Calculated properties

Crystal & Space group & Theory & Remark & Magnetic moment [μB per formula unit] \\
\hline
K$_{2}$SiAs$_{2}$ & Ibam, #72 & r2SCAN & - & 0.00 \\
Pt$_{2}$SeS$_{4}$ & Cmcm, #63 & r²SCAN+rVV10 & - & 0.00 \\
CuSiO$_{3}$ & Pmma, #51 & vdW-DF3-opt2 & - & 0.00 \\
BaBi3O4SeI & Pmn21 & r2SCAN & - & 0.00 \\
PdH & R3m & r2SCAN & - & 0.00 \\
Rb$_{3}$CaPu$_{2}$S$_{6}$ & C2/m, #12 & r²SCAN+rVV10 & - & 9.0 \\
Mg$_{5}$FeCl$_{12}$ & C2/m, #12 & r²SCAN+U+rVV10 & - & 4.00 \\
Al5C3N & P63mc & PBE & - & 0.00 \\
ScVAs & I4/mmm, #139 & r2SCAN & - & 0.00 \\
LiNbCu$_{2}$ & I$\bar{4}$, #82 & r2SCAN & - & 0.00 \\
Ba$_{3}$ScInN$_{4}$ & C2/c, #15 & r²SCAN+rVV10 & - & 0.00 \\
H$_{2}$FeSeO$_{5}$ & C2/c, #15 & PBE & other calculations of this phase find no net moment & 4.00 \\
RbAgVF$_{6}$ & Imma, #74 & PBE+U & another spin order may be lower & 1.00 \\
La$_{11}$Se$_{12}$S$_{4}$ & P$\bar{4}$, #81 & PBEsol & - & 0.00 \\
Ti2FeCoSi & P1 & r2SCAN & - & 1.61 \\
HgNbS$_{2}$ & P$\bar{6}$m2, #187 & PBE & - & 0.00 \\